Computed values

## CoHf2As (P2_1/m, #11)
r2SCAN results
energy above hull: 23 meV/atom
cohesive energy: 5.84 eV/atom
states at Fermi level: 0.51 per eV per atom
unenhanced Sommerfeld coefficient: 4.84 mJ/(mol K²)
density: 11.91 g/cm³
formation energy with spin-orbit coupling: -0.761 eV/atom

## Zn2Ir2La (P4/mmm, #123)
r2SCAN results
energy above hull: 40 meV/atom
cohesive energy: 4.80 eV/atom
states at Fermi level: 0.46 per eV per atom
unenhanced Sommerfeld coefficient: 5.45 mJ/(mol K²)
density: 11.48 g/cm³
formation energy with spin-orbit coupling: -0.565 eV/atom

## ordered Hf0.625Zr0.375 (Pmm2, #25)
r2SCAN results
energy above hull: 23 meV/atom
cohesive energy: 6.10 eV/atom
states at Fermi level: 0.68 per eV per atom
unenhanced Sommerfeld coefficient: 1.61 mJ/(mol K²)
density: 10.63 g/cm³
formation energy with spin-orbit coupling: 0.005 eV/atom

## ordered Zr0.75Ti0.25N (Pm-3m, #221)
r2SCAN results
energy above hull: 63 meV/atom
cohesive energy: 7.00 eV/atom
states at Fermi level: 0.37 per eV per atom
unenhanced Sommerfeld coefficient: 1.76 mJ/(mol K²)
density: 6.80 g/cm³